Calculated properties

Crystal	Space group	Case	Functional	Remark	Cell volume per atom [Å3/atom]
CoNi2Ge	P4/mmm	-	r2SCAN	-	11.1
L12 Ni3Si	-	under uniaxial strain of -1% in the [110] direction	HSE03	-	10.4
CaCoAuSiGe	Imm2	1:1 superlattice	HSEsol	doubtful	17.7
LiRuF6	P312	+2.4% (0001) biaxial strain	r2SCAN	-	12.2